ThFe2Ge2 (space group I4/mmm) by r²SCAN (remark: With all its spins parallel, the crystal lies 11 meV per spin above this order in r2SCAN, which is far less than in the model. So its spins don't follow the model, and none of these values can be relied on) → Neel temperature 201 K, TMF 325 K, magnon bandwidth W 470 meV, largest spin-wave velocity 86 km/s
monoclinic KCuBr2F (space group P21/m) by r2SCAN+U+rVV10 → Neel temperature 24 K, TMF 42 K, Curie–Weiss θ 23 K, magnon bandwidth W 34 meV, largest spin-wave velocity 5.5 km/s, minimum magnon velocity v_min 1.3 km/s
trigonal Ba3MgRu2O9 (space group P-3m1) by r²SCAN → Neel temperature 232 K, TMF 413 K, Curie–Weiss θ -581 K, magnon bandwidth W 73 meV, largest spin-wave velocity 37 km/s, minimum magnon velocity v_min 25 km/s
RbMnCl2F (space group P4/mmm) by r2SCAN+U → Neel temperature 77 K, TMF 113 K, Curie–Weiss θ -130 K, magnon bandwidth W 12 meV, largest spin-wave velocity 5.8 km/s, minimum magnon velocity v_min 3.2 km/s
orthorhombic TaCrSi (space group Pnma) by r²SCAN (remark: The state that began with all its spins parallel has moments of quite other sizes, and lies 126 meV per spin above this order in r2SCAN, which is far less than in the model. So its spins don't follow the model, and none of these values can be relied on) → Neel temperature 1300 K, TMF 1830 K, Curie–Weiss θ -796 K, magnon bandwidth W 528 meV, largest spin-wave velocity 120 km/s
monoclinic Cr2TiO5 (space group C2/c) by r2SCAN+U → Neel temperature 63 K, TMF 175 K, Curie–Weiss θ -59 K, magnon bandwidth W 31 meV, largest spin-wave velocity 6.9 km/s, minimum magnon velocity v_min 4.0 km/s
triclinic MgCrV(PO4)2F2 (space group P-1) by r2SCAN+U → Neel temperature 13 K, TMF 20 K, Curie–Weiss θ 12 K, magnon bandwidth W 8.1 meV, largest spin-wave velocity 0.75 km/s, minimum magnon velocity v_min 0.33 km/s
La3PdO6 (space group R-3) by r²SCAN → Neel temperature 2.1 K, TMF 2.9 K, Curie–Weiss θ -2.9 K, magnon bandwidth W 0.76 meV, largest spin-wave velocity 0.49 km/s, minimum magnon velocity v_min 0.39 km/s